DFT results

Mg5Au4Ge (P4/mmm, #123), (110)-oriented surface, 9.2-Å-thick slab by DFT-r2SCAN → density of states within about 0.2 eV of the Fermi level 0.343 states/eV per atom
TaMoCo4Al2 (P4/mmm, #123) by DFT-PBEsol → density of states within about 0.2 eV of the Fermi level 0.772 states/eV per atom, spin polarisation near the Fermi level -20.08 %, largest spin moment on one atom 1.005 μB, orbital moment of the most magnetic element 0.045 μB
Sr2ZrAlO6 (Fm-3m, #225) by OFR2 → density of states within about 0.2 eV of the Fermi level 0.460 states/eV per atom
UNi5Si3 (P4/mmm, #123) by DFT-r2SCAN → density of states within about 0.2 eV of the Fermi level 0.780 states/eV per atom, spin polarisation near the Fermi level 12.96 %, largest spin moment on one atom 2.289 μB
L11 PtCu (R-3m, #166), +4.5% biaxial (11-20) strain at constant perpendicular cell length by DFT-HSE06 → density of states within about 0.2 eV of the Fermi level 0.331 states/eV per atom, mean Fermi velocity 10.11 10⁵ m/s, energy relative to the unstrained cell 69.54 meV/atom, mean in-plane stress, positive in tension 15.93 GPa
NbZr2SiC4 (P3m1, #156), same cell size and shape as NbTi2SiC4 by DFT-PBEsol → density of states within about 0.2 eV of the Fermi level 0.316 states/eV per atom
W6Mo (I4/mmm) by DFT-PBEsol → density of states within about 0.2 eV of the Fermi level 0.501 states/eV per atom, shear modulus (Hill average) 150.1 GPa, Young's modulus (Hill average) 389.0 GPa, elastic constant C11 533.5 GPa, elastic constant C12 211.0 GPa, elastic constant C13 208.4 GPa
Ni5In (Cmmm, #65), (100)-oriented surface, 3.6-Å-thick slab by DFT-r2SCAN → density of states within about 0.2 eV of the Fermi level 0.987 states/eV per atom, spin polarisation near the Fermi level -63.49 %, largest spin moment on one atom 0.793 μB
Ge2SiC (P-4m2, #115) by DFT-HSE06 → density of states within about 0.2 eV of the Fermi level 0.013 states/eV per atom
Zr5TaZn4 (P4/mmm, #123), (110)-oriented surface, 7.1-Å-thick slab by r2SCAN+D3(BJ) → density of states within about 0.2 eV of the Fermi level 1.072 states/eV per atom
Ru7Pt (P-6m2) by WC → density of states within about 0.2 eV of the Fermi level 0.856 states/eV per atom
SrZn2Y (Fm-3m, #225) by DFT-HSE06 → density of states within about 0.2 eV of the Fermi level 0.597 states/eV per atom, mean Fermi velocity 5.419 10⁵ m/s, shear modulus (Hill average) 25.89 GPa, Young's modulus (Hill average) 63.92 GPa, elastic constant C11 65.86 GPa, elastic constant C12 27.21 GPa
ScHf3Ta2 (P-62m) by rev-vdW-DF2 → density of states within about 0.2 eV of the Fermi level 1.218 states/eV per atom
Ag2InAuSn2 (P-4m2) by BEEF-vdW → density of states within about 0.2 eV of the Fermi level 0.423 states/eV per atom
AuSn (Pnma, #62), (001)-oriented surface, 11.1-Å-thick slab by DFT-HSE06 (remark: doubtful) → density of states within about 0.2 eV of the Fermi level 0.434 states/eV per atom
Zr4AlN3 (Pm-3m, #221) by DFT-PBEsol → density of states within about 0.2 eV of the Fermi level 0.352 states/eV per atom, shear modulus (Hill average) 105.4 GPa, Young's modulus (Hill average) 266.1 GPa, elastic constant C11 393.1 GPa, elastic constant C12 83.31 GPa, elastic constant C44 81.10 GPa
Co4Fe (R-3m, #166) by DFT-r2SCAN → density of states within about 0.2 eV of the Fermi level 0.643 states/eV per atom, spin polarisation near the Fermi level -60.09 %, largest spin moment on one atom 2.840 μB
Ta3MoCo2 (Fmm2) by optB88-vdW → density of states within about 0.2 eV of the Fermi level 0.893 states/eV per atom
AuAg2Sn4 (C2/m), +3% biaxial strain in the (001) plane, other dimensions held by GAM → density of states within about 0.2 eV of the Fermi level 0.426 states/eV per atom
Ta2CrRu (P4/mmm, #123) by HISS → density of states within about 0.2 eV of the Fermi level 0.170 states/eV per atom, mean Fermi velocity 6.172 10⁵ m/s
MoCr (Pm-3m) by vdW-DF-cx → density of states within about 0.2 eV of the Fermi level 0.654 states/eV per atom, mean Fermi velocity 4.855 10⁵ m/s
Pd, (111) plane strained biaxially by -1.5% by HISS → density of states within about 0.2 eV of the Fermi level 1.328 states/eV per atom, mean Fermi velocity 4.122 10⁵ m/s
Ra2SrPtO6 (Fm-3m, #225), (110)-oriented surface, 6.1-Å-thick slab by DFT-PBEsol → density of states within about 0.2 eV of the Fermi level 1.038 states/eV per atom
Nb3ZnIn2 (P4/mmm, #123), under 12 GPa by DFT-r2SCAN (remark: doubtful) → density of states within about 0.2 eV of the Fermi level 0.362 states/eV per atom
Mn4GaAl (Cmmm, #65) by r2SCAN+rVV10 → density of states within about 0.2 eV of the Fermi level 0.981 states/eV per atom
Ni4BGe (P4/mmm, #123), same cell size and shape as Ni4BSi by DFT-r2SCAN → density of states within about 0.2 eV of the Fermi level 0.304 states/eV per atom
CaScLi2Ga2 (P-3m1, #164), +4.5% biaxial (0001) strain at constant perpendicular cell length by DFT-HSE06 → density of states within about 0.2 eV of the Fermi level 0.490 states/eV per atom, energy relative to the unstrained cell 30.43 meV/atom, mean in-plane stress, positive in tension 4.643 GPa
β-Mo2N by DFT-HSE06 → density of states within about 0.2 eV of the Fermi level 0.536 states/eV per atom
YAu3Si2 (P6/mmm, #191) by DFT-HSE06 → density of states within about 0.2 eV of the Fermi level 0.261 states/eV per atom
PtNi2Ga3 (P4/mmm, #123) by r2SCAN+rVV10 → density of states within about 0.2 eV of the Fermi level 0.411 states/eV per atom
NbCo3Ni2 (P4/mmm) by GAM → density of states within about 0.2 eV of the Fermi level 1.525 states/eV per atom, spin polarisation near the Fermi level -71.70 %, largest spin moment on one atom 1.870 μB
Hf2MnIr (P4/mmm, #123) by DFT-r2SCAN (remark: doubtful) → density of states within about 0.2 eV of the Fermi level 0.184 states/eV per atom, mean Fermi velocity 3.108 10⁵ m/s